{"formula": "Ba4NiFe3O12", "sg": "R-3m, No. 166", "xc": "r2SCAN+U", "net magnetization [μB/atom]": 0.60}
{"formula": "Zr2VPt9", "sg": "P4/mmm, No. 123", "xc": "DFT (r2SCAN)", "Zr 4d electron count per atom (filled states)": 2.9, "EF-referenced center of mass of the occupied Zr 4d partial DOS [eV]": -3.97, "V 3d electron count per atom (filled states)": 3.7, "EF-referenced center of mass of the occupied V 3d partial DOS [eV]": -2.14, "Pt 5d electron count per atom (filled states)": 9.0, "EF-referenced center of mass of the occupied Pt 5d partial DOS [eV]": -3.76}
{"formula": "1T-titanium ditelluride", "case": "+4.5% [1-100]/[11-20] shear strain", "xc": "HSE06+D3(BJ)", "lowest q = 0 optical phonon frequency ν_opt (minus sign if imaginary) [cm^-1]": 111.6}
{"formula": "α-nickel molybdate", "sg": "C2/m, No. 12", "xc": "r2SCAN+U", "B0 [GPa]": 138}
{"formula": "CaAg2S2", "sg": "P-3m1, No. 164", "case": "at a pressure of 5 GPa", "xc": "DFT (LDA)", "electron effective mass m* [m_0]": 0.15}
{"formula": "BaGa2Te4", "sg": "Cccm, No. 66", "case": "at T = 300 K", "xc": "r2SCAN+rVV10", "phonon frequency at which cumulative κ_lat reaches 50% of the total [cm^-1]": 30, "phonon frequency at which cumulative κ_lat reaches 90% of the total [cm^-1]": 86}
{"formula": "LaPdGa11", "sg": "C2/m, No. 12", "xc": "DFT (r2SCAN)", "V/N [A^3/atom]": 18.4}
{"formula": "amorphous Si79Al21 oxynitride with 21% N", "xc": "r2SCAN+rVV10", "remark": "a learned potential made the glass", "density ρ [g cm⁻³]": 2.67}
{"formula": "Ca2As3", "sg": "P2/c", "xc": "DFT (r2SCAN)", "C44 [GPa]": 23.0, "C55 [GPa]": 27.2, "C66 [GPa]": 41.2, "C15 [GPa]": -1.3, "C25 [GPa]": -1.6, "C35 [GPa]": -4.5}
{"formula": "(100) MgHg2Se3 surface", "sg": "Imm2, No. 44", "xc": "r2SCAN+rVV10", "surface energy [J/m^2]": 0.41}
{"formula": "LaAm5N6", "sg": "C2/m, No. 12", "xc": "DFT (r2SCAN)", "lanthanum site moment [μ_B]": 0.09}
{"formula": "bismuth sulfate (Bi2(SO4)3)", "sg": "C2/c, No. 15", "xc": "DFT (r2SCAN)", "pressure coefficient of the highest-frequency mode [cm-1/GPa]": 4.8, "mode Grüneisen parameter γ(ω_max)": 0.15, "minimum of −∂ln ωi/∂ln V over modes with ωi ≥ 50 cm-1": -0.37, "B [GPa]": 38}
{"formula": "Pd14AuZn", "sg": "Amm2", "xc": "DFT (r2SCAN)", "density of states at the Fermi level with spin-orbit coupling [per eV per atom]": 1.16}
{"formula": "MnTe3", "sg": "P2_1/c, No. 14", "xc": "r2SCAN+rVV10", "E_exf [meV/Å^2]": 20.2, "E_exf [meV per atom]": 83, "Φ_monolayer [eV]": 4.95, "out-of-plane distance between a layer's outermost nuclei [angstrom]": 4.16, "basal spacing of the crystal [angstrom]": 7.13}
{"formula": "ZrRh4Sn3", "sg": "I4/mmm, No. 139", "xc": "DFT (r2SCAN)", "shortest Rh–Sn bond length [angstrom]": 2.80, "shortest Zr–Rh bond length [angstrom]": 2.81}
{"formula": "Fe6Ge2C", "sg": "P4/mmm, No. 123", "xc": "DFT (r2SCAN)", "interband imaginary permittivity ε″ at 0.5 eV": 42, "interband imaginary permittivity ε″ at 0.75 eV": 37, "interband imaginary permittivity ε″ at 1 eV": 33, "interband imaginary permittivity ε″ at 1.25 eV": 29, "interband imaginary permittivity ε″ at 1.5 eV": 30, "interband imaginary permittivity ε″ at 2 eV": 21}